Calculated properties

According to r2SCAN meta-GGA, Nb3AlN (space group Cmcm) has a principal component of the electric field gradient at the aluminum site of -1.64 ×10²¹ V/m², a η of the EFG at Al of 0.86, a magnitude of C_Q(Al) of 5.80 MHz, a highest Al NQR frequency of 1.57 MHz, a principal component of the electric field gradient at the nitrogen site of -1.34 ×10²¹ V/m² and a η of the EFG at N of 0.81.